First-principles data

When CoPS3 [C2/m] is calculated with HSEsol, the conventional cell volume (20 atoms) is 389.6 Å³.
When SrTeO3 [P21/m] is calculated with r2SCAN+rVV10, the conventional cell volume is 162.0 Å³, the number of atoms in the cell is 10 and the volume per atom is 16.20 Å³.
When FeN3O3Br [P63mc] is calculated with DFT-LDA, the conventional cell volume is 256.2 Å³, the number of formula units Z is 2 and the volume per atom is 16.01 Å³.
When ordered PbZr0.5Hf0.5O3 [R3m] is calculated with DFT (PBE), the conventional cell volume (hexagonal axes) is 444.9 Å³ and the number of atoms in the cell is 30.
We ran DFT (r2SCAN) on LiTi3O4 [C2/m] and found that its conventional cell volume is 145.4 Å³, its number of formula units Z is 2 and its volume per atom is 9.090 Å³.
We ran DFT (PBE) on SnNiAs2 [R3m] and found that its conventional cell volume (hexagonal axes) is 282.0 Å³ and its number of atoms in the cell is 12.
We ran DFT-LDA on CdO [Fm-3m] and found that its conventional cell volume (Z = 4) is 100.3 Å³ and its volume per atom is 12.54 Å³.
When HgZnPb2Bi4 [I-4] is calculated with DFT (PBEsol), the conventional cell volume (16 atoms) is 596.0 Å³.
We ran rVV10 on C6H8In2O4 [P-1] and found that its conventional cell volume (20 atoms) is 216.2 Å³.
We ran r2SCAN+D3(BJ) on Cu2BeSiS4 [I-42m] and found that its conventional cell volume is 261.1 Å³ and its number of formula units Z is 2.
When SnPd6Ca2 [C2/m] is calculated with DFT (r2SCAN), the conventional cell volume is 343.4 Å³, the number of formula units Z is 2 and the volume per atom is 19.08 Å³.
When NpIn2RbCl6 [R3] is calculated with r2SCAN+rVV10, the conventional cell volume (hexagonal axes, Z = 3) is 971.1 Å³ and the volume per atom is 32.37 Å³.
We ran PET-OMat-S (machine-learned potential) on ordered AgCd0.5Hg0.5AsS3 [P1] and found that its conventional cell volume (12 atoms) is 283.4 Å³.
When anti-NiAs-type CrH is calculated with RPBE, the conventional cell volume is 27.40 Å³ and the number of formula units Z is 2.
When PtAgMo [Cmmm] is calculated with hybrid DFT (HSE06), the conventional cell volume is 188.7 Å³, the number of formula units Z is 4 and the volume per atom is 15.72 Å³.
When Zr3N2 [R-3m] is calculated with HISS, the conventional cell volume (hexagonal axes) is 214.8 Å³ and the number of atoms in the cell is 15.
We ran r2SCAN+D3(BJ) on IrTeCl [P3m1] and found that its conventional cell volume is 71.32 Å³ and its number of formula units Z is 1.
We ran rev-vdW-DF2 on PdK2H4 [I4/mmm] and found that its conventional cell volume is 255.5 Å³, its number of atoms in the cell is 14 and its volume per atom is 18.25 Å³.
We ran DFT (PBEsol) on Rb2IBrF2 [Cmcm] and found that its conventional cell volume (24 atoms) is 667.0 Å³.
When CuAg2Co [P4mm] is calculated with MACE-MPA-0 (machine-learned potential), the conventional cell volume (Z = 1) is 59.21 Å³.
We ran DFT (r2SCAN) on MgSi [P-1] and found that its conventional cell volume is 225.1 Å³, its number of formula units Z is 6 and its volume per atom is 18.76 Å³.
When LaMg2 [Fd-3m] is calculated with SevenNet-l3i5 (machine-learned potential), the conventional cell volume is 673.7 Å³ and the number of formula units Z is 8.
When Mn2SiO6 [Pnnm] is calculated with r2SCAN+U, the conventional cell volume (18 atoms) is 157.5 Å³ and the volume per atom is 8.750 Å³.
When Rh3AcLi2 [P6/mmm] is calculated with DFT (r2SCAN), the conventional cell volume (Z = 1) is 102.1 Å³.
We ran SevenNet-0+D3(BJ) (machine-learned potential) on CdCs2S2O6 [R-3m] and found that its conventional cell volume (hexagonal axes) is 572.1 Å³ and its number of atoms in the cell is 33.
When ScNbF8 [Amm2] is calculated with HSE06+D3, the conventional cell volume (Z = 2) is 242.1 Å³ and the volume per atom is 12.10 Å³.
When PtRuW2 [I4/mmm] is calculated with r2SCAN+SOC, the conventional cell volume (8 atoms) is 119.4 Å³.
We ran DFT (r2SCAN) on ordered Fe7Ga0.5Al0.5 [Cmmm] and found that its conventional cell volume (32 atoms) is 381.4 Å³.
When NbCu [Pm-3m] is calculated with DFT (PBEsol), the conventional cell volume is 29.45 Å³ and the number of atoms in the cell is 2.
When Ca2LaTaO6 [C2/m] is calculated with DFT (r2SCAN), the conventional cell volume is 286.8 Å³ and the number of formula units Z is 2.
When bcc Nb is calculated with GFN1-xTB (tight binding), the conventional cell volume (2 atoms) is 38.10 Å³.
When ordered Si0.3Ge0.7 [R3m] is calculated with r2SCAN+SOC, the conventional cell volume (hexagonal axes, 30 atoms) is 657.8 Å³.